First-principles data

When Zn$_{2}$Si$_{2}$AsP$_{3}$ (space group C2) (600 K) is calculated with r2SCAN meta-GGA, the κ$_{L}$ is 10 W/(m·K), the lattice thermal conductivity κ$_{l}$ in the absence of isotopic disorder is 10 W/(m·K), the phonon thermal conductivity κ$_{ph}$ in grains of size 100 nm is 4.3 W/(m·K), the lattice thermal diffusivity is 5.1 mm²/s, the heat capacity at constant volume (C$_{v}$) is 2.03 MJ/(m³ K) and the heat-capacity-weighted mean anharmonic linewidth relative to frequency (%) is 1.6.